DFT results

DFT (PBEsol) predicts that Ta2MoN3 [P-6m2] has an elastic constant C33 of 760.0 GPa, an elastic constant C44 of 170.8 GPa, a Drude plasma energy (mean over directions) of 4.005 eV, a Drude plasma energy (in the basal plane) of 4.351 eV, a Drude plasma energy (along c) of 3.201 eV and a resistivity times mean free path, ρλ (mean over directions) of 12.15 10⁻¹⁶ Ω m².